Simulation summary

Q: What does TM give for a neutral vacancy on the Zn sublattice in ordered Mg<sub>0.25</sub>Zn<sub>0.75</sub>Se [P-43m] (32-atom cell, μ<sub>i</sub> = μ<sub>i</sub>(pure element)) (remark: doubtful: it includes the strain energy of another functional's geometry)?
A: The formation energy E<sub>f</sub> is 3.4 eV.